DFT results

manganese fluorosilicate (space group Fm3̄m, no. 225) was studied in r2SCAN meta-GGA, where its volume of the unit cell (32 atoms) equals 435.5 Å³.

Within DFT (PBEsol), Ir₄Ni₃PdGe₃Si₅ (space group Pm, no. 6) is found to have a volume of the unit cell of 222.5 Å³, a number of formula units Z of 1 and a volume per atom of 13.91 Å³.

tungsten(III) chloride (space group R3̄c, no. 167) was studied in DFT (PBEsol) (remark: doubtful: a missing or small moment may come from starting with too little spin, or none), where its volume of the unit cell (hexagonal axes, Z = 6) equals 489.6 Å³.

Within MACE-MPA-0 (machine-learned potential), Cu₂Ru₃O₈ (space group C2/m, no. 12) (remark: doubtful: it relaxed to a cell whose proportions differ from the given one's by over 8%) is found to have a volume of the unit cell (26 atoms) of 294.3 Å³.

Within SevenNet-l3i5 (machine-learned potential), ThSbSe (space group P4/nmm) is found to have a volume of the unit cell of 161.9 Å³, a number of atoms in the cell of 6 and a volume per atom of 26.99 Å³.

AlBN₂ (space group P4̄m2, no. 115) was studied in LAK, where its volume of the unit cell equals 32.58 Å³, its number of atoms in the cell equals 4 and its volume per atom equals 8.146 Å³.

SrMg₅P₄ (space group P3̄m1, no. 164) was studied in r2SCAN meta-GGA, where its volume of the unit cell equals 213.0 Å³ and its number of formula units Z equals 1.

W₄Ir₂PtAg (space group Pmm2, no. 25) was studied in SevenNet-0 (machine-learned potential), where its volume of the unit cell (Z = 1) equals 124.7 Å³.

Within r2SCAN meta-GGA, YNiCu₂Ga (space group Imm2, no. 44) is found to have a volume of the unit cell (Z = 2) of 158.4 Å³.

YHBrI (space group P6₃mc, no. 186) was studied in vdW-DF, where its volume of the unit cell equals 211.3 Å³ and its number of formula units Z equals 2.

Zr₂GeP₃ (space group P4̄m2, no. 115) was studied in DFT (PBEsol), where its volume of the unit cell (6 atoms) equals 100.9 Å³.

Mo4S6TeSe (space group P1) was studied in r2SCAN+D3(BJ), where its volume of the unit cell equals 230.2 Å³ and its number of formula units Z equals 1.

Fe2MnAl (space group I4/mmm) was studied in r2SCAN meta-GGA, where its volume of the unit cell equals 101.2 Å³, its number of atoms in the cell equals 8 and its volume per atom equals 12.65 Å³.

Within HSE06 hybrid DFT, Cu₆PbWSe₈ (space group F4̄3m, no. 216) is found to have a volume of the unit cell of 1498 Å³ and a number of formula units Z of 4.

Mg₃ZnCd₂S₃Se₃ (space group Cm, no. 8) was studied in DFT (PBE), where its volume of the unit cell equals 605.5 Å³ and its number of formula units Z equals 2.

Within PET-OMat-S+D3(BJ) (machine-learned potential), LiGdSe₂ (space group R3̄m, no. 166) is found to have a volume of the unit cell (hexagonal axes, 12 atoms) of 269.8 Å³ and a volume per atom of 22.48 Å³.

Within r2SCAN+rVV10, RbAcSnS4 (space group P21/m) is found to have a volume of the unit cell of 419.6 Å³, a number of formula units Z of 2 and a volume per atom of 29.97 Å³.

Within HSE06 hybrid DFT, La₃AcAl₄O₁₂ (space group Cmmm, no. 65) is found to have a volume of the unit cell (80 atoms) of 877.6 Å³ and a volume per atom of 10.97 Å³.

Within r2SCAN+rVV10, La₄SiPBr₂ (space group P2/m, no. 10) is found to have a volume of the unit cell (8 atoms) of 234.7 Å³.

CaSnTeO₆ (space group P312, no. 149) was studied in MACE-MPA-0 (machine-learned potential), where its volume of the unit cell equals 126.1 Å³ and its number of atoms in the cell equals 9.

Within r2SCAN meta-GGA, SnSiO4 (space group P2) is found to have a volume of the unit cell (18 atoms) of 250.9 Å³.

Within DFT (PBEsol), AlWCAs (space group P3m1, no. 156) is found to have a volume of the unit cell of 63.25 Å³ and a number of formula units Z of 1.

Within r2SCAN meta-GGA, Hf5Ru6Sb (space group Immm) is found to have a volume of the unit cell (24 atoms) of 401.5 Å³ and a volume per atom of 16.73 Å³.

zinc-blende ZnS (space group F4̄3m, no. 216) was studied in MACE-MPA-0 (machine-learned potential), where its volume of the unit cell (Z = 4) equals 161.7 Å³.

Within r2SCAN meta-GGA, FeW₃B₄ (space group Pc, no. 7) is found to have a volume of the unit cell (16 atoms) of 160.0 Å³ and a volume per atom of 9.998 Å³.

Within r2SCAN+D3(BJ), Ba2YO3F (space group P4/nmm) is found to have a volume of the unit cell of 257.9 Å³ and a number of atoms in the cell of 14.

Within r2SCAN meta-GGA, Sr2PdH6 (space group Fmmm) is found to have a volume of the unit cell of 461.5 Å³ and a number of formula units Z of 4.

CaCdMgSi2 (space group I-4m2) was studied in TPSS, where its volume of the unit cell (Z = 2) equals 214.0 Å³.

Within r2SCAN-L, CrFe₂Al (space group F4̄3m, no. 216) is found to have a volume of the unit cell (16 atoms) of 199.1 Å³ and a volume per atom of 12.45 Å³.

Mg₅Ni₆Si (space group Immm, no. 71) was studied in r2SCAN meta-GGA, where its volume of the unit cell (Z = 2) equals 315.8 Å³ and its volume per atom equals 13.16 Å³.

Within AM05, La₂Co₂AlSi (space group P4mm, no. 99) is found to have a volume of the unit cell (Z = 1) of 118.7 Å³.

PbSrTi₂O₆ (space group P4/mmm, no. 123) was studied in DFT (PBE), where its volume of the unit cell (Z = 1) equals 123.7 Å³ and its volume per atom equals 12.37 Å³.